DFT results

GeCl₃ (R-3, No. 148), at 3 GPa | rev-vdW-DF2 | strong optical absorption onset E_onset at 10 μm⁻¹: 3.368 eV | R(589 nm): 13.42 % | n at 589 nm: 2.156 | absorption index k at 589 nm: 0.000 | n at 193 nm: 2.408 | absorption index k at 193 nm: 0.736
bismuth(III) fluoride (BiF₃) (P6₃/mmc, No. 194), at 10 GPa | r2SCANh | strong optical absorption onset E_onset at 10 μm⁻¹: 6.966 eV | R(589 nm): 9.201 % | n at 589 nm: 1.871 | absorption index k at 589 nm: 0.000 | n at 193 nm: 2.428 | absorption index k at 193 nm: 0.000 [observed: BiF3 (phase not stated) at ambient pressure: refractive index 1.74 (at 589 nm)]
AgAlTiSe₄ (I-4, No. 82) | TASK | strong optical absorption onset E_onset at 10 μm⁻¹: 2.276 eV | R(589 nm): 27.43 % | n at 589 nm: 3.191 | absorption index k at 589 nm: 0.161 | n at 193 nm: 1.925 | absorption index k at 193 nm: 0.923
Ag2MnSeO6 (R3), on the lattice of Ag2MnTeO6 | PBE0-1/3 | strong optical absorption onset E_onset at 10 μm⁻¹: 4.184 eV | R(589 nm): 15.06 % | n at 589 nm: 2.268 | absorption index k at 589 nm: 0.000 | n at 193 nm: 2.096 | absorption index k at 193 nm: 1.051
BaF2 (P63/mmc) | EV93 | strong optical absorption onset E_onset at 10 μm⁻¹: 7.401 eV | R(589 nm): 5.893 % | n at 589 nm: 1.641 | absorption index k at 589 nm: 0.000 | n at 193 nm: 1.861 | absorption index k at 193 nm: 0.000 [observed: BaF2 (phase not stated): refractive index 1.518 (at 589 nm, cation coordination 9, mean if anisotropic)]
rhombohedral elemental sulfur, -0.75% biaxial strain in the (11-20) plane | rev-vdW-DF2 | strong optical absorption onset E_onset at 10 μm⁻¹: 2.621 eV | R(589 nm): 28.40 % | n at 589 nm: 3.280 | absorption index k at 589 nm: 0.069 | n at 193 nm: 1.752 | absorption index k at 193 nm: 0.577 [observed: unstrained S (α, orthorhombic, Fddd): refractive index 2.0377 (at 589 nm, orthorhombic)]
YAgF₄ (P4/mmm, No. 123), on the lattice of LaAgF4 | PBE0-1/3 | strong optical absorption onset E_onset at 10 μm⁻¹: 9.142 eV | R(589 nm): 3.534 % | n at 589 nm: 1.463 | absorption index k at 589 nm: 0.000 | n at 193 nm: 1.556 | absorption index k at 193 nm: 0.000
hafnium(IV) oxide (HfO₂) (Pca2₁, No. 29), Mg at the Hf position, 1 in 8 | r²SCAN | strong optical absorption onset E_onset at 10 μm⁻¹: 0.838 eV | R(589 nm): 11.49 % | n at 589 nm: 1.968 | absorption index k at 589 nm: 0.290 | n at 193 nm: 2.692 | absorption index k at 193 nm: 0.544
GaAlSTeSe (P1, No. 1), -1.5% biaxial strain in the (100) plane | B3PW91 | strong optical absorption onset E_onset at 10 μm⁻¹: 3.683 eV | R(589 nm): 19.87 % | n at 589 nm: 2.608 | absorption index k at 589 nm: 0.000 | n at 193 nm: 2.788 | absorption index k at 193 nm: 2.113
MgCdSn₂O₄ (Pmm2, No. 25) | HSE06+D3 | strong optical absorption onset E_onset at 10 μm⁻¹: 2.069 eV | R(589 nm): 20.51 % | n at 589 nm: 2.545 | absorption index k at 589 nm: 0.489 | n at 193 nm: 1.605 | absorption index k at 193 nm: 0.882
PbMg2Cl6 (P-31m), +1.12% shear strain between [1-100] and [11-20] | r²SCAN | strong optical absorption onset E_onset at 10 μm⁻¹: 4.816 eV | R(589 nm): 10.02 % | n at 589 nm: 1.926 | absorption index k at 589 nm: 0.000 | n at 193 nm: 1.719 | absorption index k at 193 nm: 1.310
Cs5AuO2Te (P4/mmm) | PBEsol | strong optical absorption onset E_onset at 10 μm⁻¹: 2.562 eV | R(589 nm): 16.44 % | n at 589 nm: 2.362 | absorption index k at 589 nm: 0.060 | n at 193 nm: 1.527 | absorption index k at 193 nm: 1.073
Sr2CaAsPO8 (R3m) | mBEEF | strong optical absorption onset E_onset at 10 μm⁻¹: 6.470 eV | R(589 nm): 7.684 % | n at 589 nm: 1.767 | absorption index k at 589 nm: 0.000 | n at 193 nm: 2.198 | absorption index k at 193 nm: 0.140
SbAlO₃ (R3m, No. 160) | rSCAN | strong optical absorption onset E_onset at 10 μm⁻¹: 3.881 eV | R(589 nm): 15.14 % | n at 589 nm: 2.274 | absorption index k at 589 nm: 0.000 | n at 193 nm: 2.161 | absorption index k at 193 nm: 1.360
SrCuSF (P4/nmm, No. 129), -2.4% uniaxial strain along [001] | PBEsol | strong optical absorption onset E_onset at 10 μm⁻¹: 2.807 eV | R(589 nm): 22.28 % | n at 589 nm: 2.784 | absorption index k at 589 nm: 0.106 | n at 193 nm: 2.418 | absorption index k at 193 nm: 0.857
ordered W₀.₇₅Mo₀.₂₅O₃ (I4mm, No. 107), +2.4% uniaxial strain along [100] | r²SCAN | strong optical absorption onset E_onset at 10 μm⁻¹: 2.001 eV | n at 193 nm: 1.385 | absorption index k at 193 nm: 0.900